First-principles data

r2SCAN predicts that TlAlSb2 (P-4m2) has a unit cell volume (Z = 1) of 132.6 Å³.

r2SCAN predicts that ZnAlB4 (P6/mmm, No. 191) has a unit cell volume of 52.42 Å³ and a number of atoms in the cell of 6.

PBEsol gives cinnabar mercury telluride a unit cell volume (Z = 3) of 179.3 Å³ and a volume per atom of 29.89 Å³.

RPBE+D3 predicts that sodium tetrasulfide (P63/mmc, No. 194) has a unit cell volume of 121.9 Å³ and a number of atoms in the cell of 6.

PBEsol predicts that Cd3SeTe2 (P-3m1) has a unit cell volume (6 atoms) of 152.8 Å³.

r2SCAN gives Ir2TaMo3N3 (P63mc, No. 186) a unit cell volume (Z = 2) of 212.8 Å³.

PET-OMAD-S+D3(BJ) (machine-learned potential) predicts that Sb4Se2S3 (C2/c, No. 15) has a unit cell volume (36 atoms) of 957.2 Å³.

LDA gives KCs3I4 (Cmmm, No. 65) a unit cell volume of 783.3 Å³, a number of formula units Z of 2 and a volume per atom of 48.96 Å³.

PET-OMat-S (machine-learned potential) predicts that Ag10InSn (C2/m, No. 12) has a unit cell volume of 449.2 Å³ and a number of formula units Z of 2.

r2SCAN gives TiRu2NbO8 (Cmmm, No. 65) a unit cell volume (Z = 2) of 261.6 Å³.

r2SCAN predicts that Nb7WMn4Ge2 (Pmm2, No. 25) has a unit cell volume (Z = 1) of 221.2 Å³.

PBEsol gives half-Heusler ZrRuTe a unit cell volume (Z = 4) of 244.7 Å³.